Within DFT-r2SCAN, BaRhCoP2 (No. 119) is found to have a volume of the conventional unit cell (10 atoms) of 187.8 Å³.

MgSr (No. 221) was studied in HSE12+SOC, where its volume of the unit cell (2 atoms) equals 75.01 Å³ and its volume per atom equals 37.51 Å³.

Ag2CdHg3Al2S8 (No. 5) was studied in DFT-PBEsol, where its cell volume equals 737.7 Å³ and its number of formula units Z equals 2.

Within DFT-PBEsol, aluminum (No. 166) is found to have a unit cell volume (hexagonal axes, 3 atoms) of 48.53 Å³.

Within DFT-r2SCAN, Y3Ni4Ga2 (No. 12) is found to have a volume of the conventional unit cell (18 atoms) of 317.5 Å³.

AlVO3 (No. 2) was studied in r2SCAN+U, where its volume of the conventional unit cell equals 103.7 Å³ and its number of formula units Z equals 2.

Within GFN1-xTB (tight binding), Ag2Br3 (No. 167) is found to have a unit cell volume (hexagonal axes) of 819.4 Å³, a number of formula units Z of 6 and a volume per atom of 27.31 Å³.

MgHf2C (No. 194) was studied in DFT-r2SCAN, where its unit cell volume (8 atoms) equals 145.4 Å³.

LaLuAl2O6 (No. 164) was studied in DFT-PBE, where its unit-cell volume equals 127.3 Å³, its number of formula units Z equals 1 and its volume per atom equals 12.73 Å³.

Within DFT-r2SCAN, Mn4BC (No. 97) is found to have a cell volume of 100.7 Å³, a number of formula units Z of 2 and a volume per atom of 8.395 Å³.

BaSr2V2O8 (R3m) was studied in DFT-HSE06, where its volume of the unit cell (hexagonal axes, Z = 3) equals 578.1 Å³.

Na2YScS4 (No. 10) was studied in DFT-r2SCAN, where its unit cell volume equals 171.2 Å³ and its number of formula units Z equals 1.

MoZnGa2 (No. 139) was studied in DFT-r2SCAN, where its volume of the conventional unit cell (8 atoms) equals 116.6 Å³.

Sr2CdO3 (P-3m1) was studied in MACE-MPA-0 (machine-learned potential), where its cell volume (6 atoms) equals 96.59 Å³.

CuZnAlTe3 (No. 8) was studied in r2SCAN+rVV10, where its cell volume V equals 328.9 Å³ and its number of formula units Z equals 2.

RbNaAg2Br4 (I222) was studied in r2SCAN+rVV10, where its unit cell volume equals 484.3 Å³ and its number of formula units Z equals 2.

Sn2TiO4 (No. 135) was studied in DFT-r2SCAN, where its volume of the conventional unit cell equals 432.7 Å³, its number of formula units Z equals 4 and its volume per atom equals 15.45 Å³.

Ag2WSe4 (No. 121) was studied in BEEF-vdW (remark: doubtful: it relaxed to a cell whose proportions differ from the given one's by over 8%), where its conventional cell volume equals 436.2 Å³ and its number of atoms in the cell equals 14.

InGa3As4 (No. 215) was studied in PET-MAD-S 1.6 (machine-learned potential), where its volume of the conventional unit cell equals 193.7 Å³ and its number of formula units Z equals 1.

cesium hexabromotantalate(V) (No. 216) was studied in r2SCAN+rVV10, where its cell volume equals 1184 Å³ and its number of formula units Z equals 4.

Within DFT-r2SCAN, HfZr5C3N3 (No. 8) is found to have a conventional cell volume (24 atoms) of 299.6 Å³ and a volume per atom of 12.48 Å³.

BaSrPt2In4 (P-1) was studied in SevenNet-l3i5 (machine-learned potential), where its volume of the unit cell equals 423.4 Å³, its number of formula units Z equals 2 and its volume per atom equals 26.46 Å³.

Ru2PO5 (No. 141) was studied in SCAN+rVV10, where its unit cell volume (Z = 4) equals 362.5 Å³.

Within DFT-r2SCAN, Ba5Sb2O2 (No. 55) is found to have a volume of the conventional unit cell of 601.7 Å³, a number of formula units Z of 2 and a volume per atom of 33.43 Å³.